At the HSE06 with spin–orbit coupling level, holes in SrAgP (P63/mmc) shows a max. power factor/τ (T = 300 K) of 5.3 ×10¹⁰ W/(m K² s), a max. power factor/τ (T = 600 K) of 14 ×10¹⁰ W/(m K² s) and a max. power factor/τ (T = 900 K) of 26 ×10¹⁰ W/(m K² s).

At the r2SCAN meta-GGA level, KCaBeF5 (C2/c) shows an effective mass of holes at an angle of 8° to [10−1] of 9.5 m_0 and a hole effective mass along [101] of 23 m_0.